| Crystal | Space group | Theory | Result |
|---|---|---|---|
| CdZn3Se3Te | Pmm2 | DFT-PBEsol | cell volume 200.7 Å³; number of formula units Z 1; volume per atom 25.08 Å³ |
| TiCl2F | P42/mmc | r2SCAN+U+rVV10 | cell volume 163.4 Å³; number of formula units Z 2 |
| Li11CuZr4Nb4Te8O48 | P1 | r2SCANh | cell volume 834.5 Å³; number of atoms in the cell 76 |
| niobium (Nb) | - | DFT (r2SCAN) | cell volume (2 atoms) 36.55 Å³ |
| Y3InP3N | P4/mmm | SevenNet-0 (machine-learned potential) | cell volume (Z = 1) 170.0 Å³ |
| LaNi5Zn7 | Imm2 | DFT (r2SCAN) | cell volume (Z = 2) 361.1 Å³; volume per atom 13.89 Å³ |
| InAl5P4As2 | P3m1 | r2SCAN50 | cell volume 259.7 Å³; number of atoms in the cell 12 |
| Zr2TiAuN | P4/mmm | DFT (r2SCAN) | cell volume (5 atoms) 82.15 Å³ |
| Ta2MnIn | P4/mmm | PET-OMat-S (machine-learned potential) | cell volume 69.02 Å³; number of atoms in the cell 4; volume per atom 17.25 Å³ |
| Rb2HgSnSe4 | I-42m | DFT (r2SCAN) | cell volume 498.9 Å³; number of atoms in the cell 16 |
| Lu3AlO6 | P21/c | hybrid DFT (HSE06) | cell volume 230.8 Å³; number of formula units Z 2; volume per atom 11.54 Å³ |
| copper orthoborate (Cu3(BO3)2) | P21/c | r2SCAN+U | cell volume (Z = 2) 207.0 Å³; volume per atom 9.410 Å³ |
| Ba3Zr2VO9 | C2/m | r2SCAN+U | cell volume 419.1 Å³; number of atoms in the cell 30 |
| Ag3AuTeSe | Cm | r2SCAN+D3(BJ) | cell volume (12 atoms) 299.0 Å³ |
| L12 NbZn3 | - | MACE-MPA-0 (machine-learned potential) | cell volume 61.39 Å³; number of atoms in the cell 4 |
| ZrMo3N2 | Amm2 | SevenNet-0 (machine-learned potential) | cell volume (12 atoms) 161.3 Å³ |
| tantalum diselenide (TaSe2) | R-3m | DFT (LDA) | cell volume (hexagonal axes) 187.6 Å³; number of atoms in the cell 9 |
| YPdHgGe2 | I-4m2 | hybrid DFT (HSE06) | cell volume (10 atoms) 196.5 Å³; volume per atom 19.65 Å³ |
| RbCsMgCl4 | I4mm | OFR2 | cell volume (14 atoms) 406.2 Å³ |
| Sc4SiSe2S | Pmmm | PET-MAD-S 1.6 (machine-learned potential) | cell volume (Z = 1) 158.9 Å³; volume per atom 19.87 Å³ |
| Ti3Co7 | C2/m | MACE-MPA-0 (machine-learned potential) | cell volume (Z = 2) 239.9 Å³ |
| TaZn5 | P-62m | DFT-PBEsol | cell volume (6 atoms) 86.54 Å³; volume per atom 14.42 Å³ |
| bismuth arsenide (BiAs) | R3m | PET-OMAD-S (machine-learned potential) | cell volume (hexagonal axes) 164.5 Å³; number of formula units Z 3 |
| Sc3N | P63/mcm | DFT (r2SCAN) | cell volume (Z = 2) 153.4 Å³ |
| Sn4Se5S3 | Pm | r2SCAN+rVV10 | cell volume 303.5 Å³; number of formula units Z 1 |
| CsSc(SeO3)2 | R-3m | DFT-PBE | cell volume (hexagonal axes) 569.7 Å³; number of formula units Z 3 |
| InB4P3N2 | R3m | GFN1-xTB (tight binding) | cell volume (hexagonal axes) 353.9 Å³; number of formula units Z 3 |
| Nb4InGeC2 | P-6m2 | DFT (r2SCAN) | cell volume (Z = 1) 120.8 Å³ |
| tin(II) telluride (SnTe) | Pm-3m | DFT (LDA) | cell volume 53.58 Å³; number of atoms in the cell 2 |
| CaBi2SnO6 | R-3 | PBE+D3(BJ) | cell volume (hexagonal axes) 459.5 Å³; number of formula units Z 3 |
| Cu6Sn5 | C2/c | optB88-vdW | cell volume 811.8 Å³; number of atoms in the cell 44; volume per atom 18.45 Å³ |
| Mn10Pb3Sn3 | P-62m | DFT (r2SCAN) | cell volume (16 atoms) 318.2 Å³; volume per atom 19.89 Å³ |